First-principles data

1. Gd4PdGa12 (space group Im-3m): r2SCAN ħω_p 3.44 eV, v_F,rms 6.19 ×10⁵ m/s, figure of merit ρ_0λ 27.7 ×10⁻¹⁶ Ω m²
2. MnCo₃Ga₂ (space group Cmmm, no. 65), (010) surface plane, Co termination above Ga: r2SCAN vertical relaxation of surface cobalt (negative towards the centre of the slab) -0.04 Å
3. Dy2Ru3Ga9 (space group Cmcm): r2SCAN density of states at the Fermi energy 0.43 per eV per atom
4. SrPbBr₄ (space group C2/m, no. 12): r²SCAN+rVV10 shifted to the HSE06 gap threshold energy for direct absorption of 1 per micrometer 4.09 eV, theoretical absorption onset relative to the band gap 0.17 eV, threshold energy for direct absorption of 10 per micrometer 4.80 eV, α_dir(589 nm) 0.00 per μm, ideal solar cell efficiency for a 0.5 μm thick absorber with direct absorption only 0.0 %
5. K₂TlAuCl₆ (space group P1̄, no. 2): HSE06 theoretical E_gap 1.3 eV
6. Sr₆TeSe₂S₃ (space group C2/m, no. 12), conduction electrons: HSE06+SOC (S²σ/τ)_max at T = 300 K 10 ×10¹⁰ W/(m K² s), (S²σ/τ)_max at T = 600 K 28 ×10¹⁰ W/(m K² s), (S²σ/τ)_max at T = 900 K 48 ×10¹⁰ W/(m K² s)
7. YMnTeO₆ (space group C2/c, no. 15), at T = 600 K: r²SCAN+U lattice thermal conductivity (κ_l) along [100] 4.2 W/(m·K), b-axis lattice thermal conductivity 4.5 W/(m·K), κ_lat (c axis) 3.5 W/(m·K)
8. Li₂Cd₂O₃ (space group C2/m, no. 12): HSE06 theoretical E_g^dir 1.82 eV, theoretical SOC-corrected band gap 1.64 eV
9. YRuGa (space group P-6m2): PET-OMAD-S (machine-learned potential) (remark: without LO-TO splitting) highest phonon wavenumber at q = 0 (without LO–TO splitting) 236 cm⁻¹
10. a-B₂Si₂O₇ gate dielectric on 1L-MoS₂: r2SCAN (remark: a learned potential made the glass; this method failed its lab check) density of the dielectric 1.890 g cm⁻³, high-frequency dielectric constant of the insulator 2.024
11. C2H6Ag2N12 (space group C2/c): r²SCAN+rVV10 4d orbital population per Ag atom (occupied states) 9.8, VBM-referenced center of mass of the occupied Ag 4d partial DOS -2.59 eV, 2p orbital population per C atom (occupied states) 1.7, VBM-referenced center of mass of the occupied C 2p partial DOS -5.86 eV, 2p orbital population per N atom (occupied states) 3.3, VBM-referenced center of mass of the occupied N 2p partial DOS -5.34 eV
12. lithium scandium diphosphate (LiScP₂O₇) (space group P2₁, no. 4), at T = 300 K: r2SCAN lattice thermal conductivity κ_L of an individual 100 nm crystallite along the a axis 2.6 W/(m·K), κ_L along b in a single 100 nm grain 2.4 W/(m·K), lattice thermal conductivity along the c axis within a single 100 nm grain 2.5 W/(m·K)
13. BaSrAuAs (space group F4̄3m, no. 216): r²SCAN+rVV10 specific heat at constant volume at 298 K 0.198 J/(g K)
14. zirconium(IV) molybdate (ZrMo₂O₈) (space group Pmn2₁, no. 31): HSE06 theoretical E_g^dir 4.78 eV
15. Ca₃Ni₇B₂ (space group R3̄m, no. 166), conduction electrons: r²SCAN+SOC (remark: The undoped crystal's own electrons and holes change the coefficient by 10 μV/K or more up to 10²¹ per cm³ at 300 K, up to 10²¹ at 600 K and up to 10²¹ at 900 K, and the second set's often at heavier doping and lower temperature too. Those values hang on the overlap, and on giving electrons and holes the same relaxation time. r2SCAN can close a real gap. HSE06 gives these bands no gap) Seebeck coefficient S at T = 300 K and doping concentration 1e+18 cm⁻³ -20 uV/K, Seebeck coefficient S at T = 300 K and doping concentration 1e+19 cm⁻³ -20 uV/K, Seebeck coefficient S at T = 300 K and doping concentration 1e+20 cm⁻³ -21 uV/K, Seebeck coefficient S at T = 300 K and doping concentration 1e+21 cm⁻³ -27 uV/K
16. CsTiWO₄(AsO₄) (space group P3, no. 143): DD-r²SCANH with spin-orbit coupling theoretical E_gap 6.2 eV